Simulation summary

[r2SCAN+rVV10] KPbTbCl₆ (P3̄1c): nearest neighbours (Tb–Cl) = 2.65 Å, nearest neighbours (Pb–Cl) = 2.89 Å, nearest neighbours (K–Cl) = 3.10 Å
[r²SCAN] Rb2TlInF6 (Fm-3m): nearest neighbours (In–F) = 2.07 Å, nearest neighbours (Tl–F) = 2.60 Å, nearest neighbours (Rb–F) = 3.31 Å
[r²SCAN] SrAu₂O₄ (I4₁/a): nearest neighbours (Au–O) = 2.01 Å, nearest neighbours (Sr–O) = 2.61 Å
[r²SCAN] FePd₄ZnGa₂ (P4/mmm): nearest neighbours (Fe–Pd) = 2.64 Å, nearest neighbours (Pd–Ga) = 2.64 Å, nearest neighbours (Pd–Zn) = 2.65 Å
[r²SCAN] Sc₁₁Ag₄In₉ (Cmmm): nearest neighbours (Sc–Ag) = 2.83 Å, nearest neighbours (Ag–In) = 2.97 Å, nearest neighbours (Sc–In) = 3.07 Å
[r²SCAN] Ti₃As (P4₂/n): nearest neighbours (Ti–As) = 2.55 Å
[r2SCAN+rVV10] Na₂AuTeI₆ (P1): nearest neighbours (Au–I) = 2.62 Å, nearest neighbours (Te–I) = 2.93 Å, nearest neighbours (Na–I) = 3.11 Å
[r2SCAN+rVV10] C₉H₁₁CdCl₂NO₆ (P1̄): nearest neighbours (H–O) = 0.98 Å, nearest neighbours (H–C) = 1.08 Å, nearest neighbours (C–O) = 1.22 Å, nearest neighbours (N–C) = 1.33 Å, nearest neighbours (H–Cl) = 2.13 Å, nearest neighbours (N–Cd) = 2.30 Å
[r²SCAN] Zr₆FeSe₂ (Pnnm): nearest neighbours (Zr–Fe) = 2.64 Å, nearest neighbours (Zr–Se) = 2.74 Å
[r²SCAN] V₃WMo₄ (P4/mmm): nearest neighbours (V–Mo) = 2.66 Å, nearest neighbours (W–Mo) = 2.68 Å
[r²SCAN] Cu₂Au₇Al₂ (C2/m): nearest neighbours (Au–Al) = 2.56 Å, nearest neighbours (Cu–Au) = 2.65 Å
[r²SCAN] ZrFe₅Si₃ (P4/mmm): nearest neighbours (Si–Si) = 2.33 Å, nearest neighbours (Fe–Si) = 2.35 Å, nearest neighbours (Fe–Fe) = 2.52 Å, nearest neighbours (Zr–Si) = 2.84 Å
[r²SCAN] K2NaBO3 (C2): nearest neighbours (B–O) = 1.39 Å, nearest neighbours (Na–O) = 2.29 Å, nearest neighbours (K–O) = 2.53 Å
[r2SCAN+rVV10] Y2SnAs (Cmcm): nearest neighbours (Y–As) = 2.79 Å, nearest neighbours (Sn–Sn) = 3.01 Å
[r²SCAN] TiCo₄Sn (F4̄3m): nearest neighbours (Co–Co) = 2.39 Å, nearest neighbours (Co–Sn) = 2.82 Å, nearest neighbours (Ti–Co) = 2.82 Å
[r²SCAN] YZr₂Co₉ (R3m): nearest neighbours (Co–Co) = 2.37 Å, nearest neighbours (Zr–Co) = 2.78 Å, nearest neighbours (Y–Co) = 2.83 Å
[r²SCAN] Ca₂PtZn₅ (Cmcm): nearest neighbours (Zn–Zn) = 2.48 Å, nearest neighbours (Pt–Zn) = 2.53 Å, nearest neighbours (Ca–Pt) = 3.02 Å, nearest neighbours (Ca–Zn) = 3.04 Å
[r²SCAN] Ca₂Y₃Pt₂ (C2/m): nearest neighbours (Y–Pt) = 2.85 Å, nearest neighbours (Ca–Pt) = 3.07 Å
[r2SCAN+U] Cr(SO₄)₂ (R3): nearest neighbours (S–O) = 1.42 Å, nearest neighbours (Cr–O) = 1.90 Å
[r²SCAN] Ti4W2C3P3 (C2/c): nearest neighbours (W–C) = 2.11 Å, nearest neighbours (Ti–C) = 2.14 Å, nearest neighbours (Ti–P) = 2.48 Å
[r²SCAN] La₂RuAl₃ (P6₃/mmc): nearest neighbours (Al–Al) = 2.68 Å, nearest neighbours (Ru–Al) = 2.72 Å, nearest neighbours (La–Al) = 3.20 Å
[r2SCAN+rVV10] Bi3Te4 (Cmmm): nearest neighbours (Bi–Te) = 3.12 Å
[r²SCAN] La₂Rh₅InB₂ (P4/mbm): nearest neighbours (Rh–B) = 2.25 Å, nearest neighbours (La–B) = 2.84 Å, nearest neighbours (Rh–In) = 2.89 Å
[r²SCAN] RhPdB (C2/m): nearest neighbours (B–B) = 1.91 Å, nearest neighbours (Pd–B) = 2.12 Å, nearest neighbours (Rh–B) = 2.17 Å
[r²SCAN] Zr₃Ru₂IrGa₃ (P6̄2m): nearest neighbours (Ir–Ga) = 2.57 Å, nearest neighbours (Ru–Ga) = 2.67 Å, nearest neighbours (Zr–Ru) = 2.78 Å
[r²SCAN] Co₅Zn (P6̄2m): nearest neighbours (Co–Co) = 2.48 Å, nearest neighbours (Co–Zn) = 2.49 Å
[r²SCAN] Zr₄Ru₇Si₆ (Im3̄m): nearest neighbours (Ru–Si) = 2.51 Å, nearest neighbours (Zr–Ru) = 2.84 Å
[r²SCAN] Ti₄GaGe₇ (I4̄m2): nearest neighbours (Ge–Ge) = 2.57 Å, nearest neighbours (Ga–Ge) = 2.59 Å, nearest neighbours (Ti–Ge) = 2.64 Å
[r²SCAN] TiRuRhIn (F4̄3m): nearest neighbours (Ru–In) = 2.71 Å, nearest neighbours (Ti–Rh) = 2.71 Å, nearest neighbours (Ti–Ru) = 2.71 Å
[r²SCAN] La6Fe2Cu (Immm): nearest neighbours (Fe–Fe) = 2.25 Å, nearest neighbours (La–Fe) = 2.90 Å, nearest neighbours (La–Cu) = 3.11 Å
[r2SCAN+rVV10] Ga2TaNb2S6 (R32): nearest neighbours (Nb–S) = 2.48 Å, nearest neighbours (Ta–S) = 2.48 Å, nearest neighbours (Ga–S) = 2.63 Å
[r²SCAN] Sc₄BiSb₂ (I4̄2d): nearest neighbours (Sc–Sb) = 2.96 Å, nearest neighbours (Sc–Bi) = 3.02 Å